r2SCAN+rVV10 run on Sb (antimony) in Cmce finished: mean interband ε″ (800–2500 nm) = 13
MACE-MPA-0 (machine-learned potential) run on Sr2Pt2SiGe5 in Amm2 finished: bulk elastic modulus = 74 GPa
hybrid DFT (HSE06) run on (BixTb1−x)2S3 (x = 0.75) in Pnma, randomly mixed alloy (remark: 4f levels left out) finished: calculated direct gap E_g^dir = 2.25 eV
DFT (r2SCAN) run on Sc2Hf3N5 in I4/mmm finished: calculated density = 10.06 g/cm3, energy relative to competing phases = 22 meV per atom, E_coh = 7.16 eV/atom, DOS at the Fermi level = 0.23 per eV per atom
DFT (r2SCAN) run on MgZnS2 in Pmc21 finished: r²SCAN bandgap excluding SOC = 3.31 eV
DFT (r2SCAN) run on Ca2MgNi2 in Immm finished: reflectivity (450 nm) = 57 %, reflectivity (550 nm) = 58 %, reflectivity (633 nm) = 57 %, reflectivity (650 nm) = 56 %
r2SCAN+rVV10 run on Sn2SiO6 in P21 finished: calculated density = 5.62 g/cm3, energy relative to competing phases = 45 meV per atom, E_coh = 5.48 eV/atom
r2SCAN+rVV10 with HSE06 band edges run on MoTe2 (molybdenum ditelluride) in P-6m2, iodine atom occupying a tellurium lattice site (I_{Te}), Wyck. 2h, x/a = 1/3, y/b = 2/3, z/c = 0.08, growth limit with the lowest defect E_f finished: midgap formation energy = 1.54 eV
r2SCAN+U run on Cu2CoF9 in C2/m (remark: has imaginary modes) finished: frequency of the most unstable phonon mode = -220 cm^-1, high-frequency edge of the phonon DOS = 646 cm^-1, highest zone-centre LO frequency = 638 cm^-1
r2SCAN+rVV10 run on Cs3ThNp2Se6 in C2/m finished: average Bader charge of Cs = 0.74 e, average Bader charge of Th = 2.15 e, average Bader charge of Np = 1.73 e, average Bader charge of Se = -1.31 e
DFT (r2SCAN) run on CoCrN2 in I-42d finished: Im ε_inter at ħω = 0.5 eV = 17, Im ε_inter at ħω = 0.75 eV = 20, Im ε_inter at ħω = 1 eV = 27, Im ε_inter at ħω = 1.25 eV = 33, Im ε_inter at ħω = 1.5 eV = 24, Im ε_inter at ħω = 2 eV = 14
DFT (r2SCAN) run on NbFe4Ru (110) in F-43m, terminated by a half-occupied layer of Fe, with NbFe2Ru beneath finished: displacement of surface iron atoms away from the middle of the slab = -0.08 angstrom
DFT (r2SCAN) run on LaIrSb (10-10) in P-62m, slab thickness = 6.5 Å finished: electronic density of states near the Fermi level (within about 0.2 eV) = 0.685 states/eV per atom
r2SCAN+rVV10 run on KIrP in P4/nmm, 193Ir Mössbauer effect finished: Ir Mössbauer shift δ (w.r.t. Ir metal) = -0.40 mm/s
DFT (r2SCAN) run on ordered TiGe1.5Si0.5 in C2221 finished: √⟨u²⟩ per Cartesian component for Ti at 0 K = 0.040 angstrom, √⟨u²⟩ per Cartesian component for Ge at 0 K = 0.040 angstrom, √⟨u²⟩ per Cartesian component for Si at 0 K = 0.051 angstrom
r2SCAN+rVV10 run on K2Na(CO3)(HCO3)·2H2O in Pnma finished: distance to the convex hull = 2 meV per atom, E_coh = 4.50 eV/atom, calculated density = 2.12 g/cm3
N12 run on CsMgBiCl6 in P312, at 3 GPa finished: calculated band gap = 4.04 eV
DFT (r2SCAN) run on HfCoRh2 in P4/mmm finished: first-neighbor distance r(Co–Rh) = 2.71 angstrom, first-neighbor distance r(Hf–Rh) = 2.71 angstrom
r2SCAN+rVV10 run on C26H14F4I2N6 in P-1 finished: bulk elastic modulus = 12 GPa
DFT (r2SCAN) run on TiGe4O10 in P-1 finished: hole self-trapping energy = 0.02 eV, hole polaron level above the VBM = 0.71 eV
r2SCAN0 run on BeBPO4F2 in Fdd2 finished: ΔE_f = -2.83 eV/atom
DFT (r2SCAN) run on RbLi2PbF5 in P4/mmm finished: distance to the convex hull = 18 meV per atom, E_coh = 4.13 eV/atom, calculated density = 5.34 g/cm3, formation energy with SOC = -2.853 eV/atom
MACE-MPA-0 (machine-learned potential) run on Sc3AlO in Cmmm finished: lowest ω_opt(Γ) (< 0 if imaginary) = 91.02 cm^-1
r2SCAN+U run on BiGaCrO5 in C2/c finished: bismuth electric field gradient (V_zz) = 32.5 ×10²¹ V/m², (V_xx − V_yy)/V_zz at the Bi site = 0.42, magnitude of the Bi quadrupole coupling constant = 332 MHz, highest Bi NQR frequency = 54.5 MHz, gallium electric field gradient (V_zz) = 3.39 ×10²¹ V/m², (V_xx − V_yy)/V_zz at the Ga site = 0.19
r2SCAN+rVV10 run on N2O4 (nitrogen tetroxide) in P21/c finished: F_vib including zero-point energy at 50 K = 111 meV per atom, F_vib including zero-point energy at 100 K = 108 meV per atom, F_vib including zero-point energy at 200 K = 95 meV per atom, F_vib including zero-point energy at 298 K = 75 meV per atom, F_vib including zero-point energy at 600 K = -14 meV per atom, F_vib including zero-point energy at 1000 K = -179 meV per atom
DFT (r2SCAN) run on FeIr in Pm-3m finished: bulk elastic modulus = 258 GPa
hybrid DFT (HSE06) run on YHBrCl in R3m finished: calculated direct gap E_g^dir = 4.99 eV, bandgap calculated with spin–orbit coupling (SOC) = 4.93 eV
DFT (r2SCAN) run on TaW7 in Im-3m finished: first-neighbor distance r(Ta–W) = 2.75 angstrom, d_NN(W–W) = 2.75 angstrom
hybrid DFT (HSE06) run on Cd3Zn2Se3STe in Cm, -1% uniaxial strain along [010] finished: lowest ω_opt(Γ) (< 0 if imaginary) = 34.92 cm^-1
r2SCAN+rVV10 run on Li2TlAlSe4 in I-4 finished: in-plane electron effective mass m*_ab = 0.32 m0, electron effective mass along c = 0.57 m0
r2SCAN+rVV10 run on CaTe(100) on hexagonal MoS2(0001) finished: work of separation = 0.316 J m⁻², shortest interatomic distance across the interface = 3.44 angstrom, interface dipole = -0.197 eV
DFT (r2SCAN) run on BaTi4O9 in Pmmn finished: distance to the convex hull = 9 meV per atom, E_coh = 6.68 eV/atom, calculated density = 4.50 g/cm3; vs experimental value: density = 4.6 g/cm³ (pycnometric)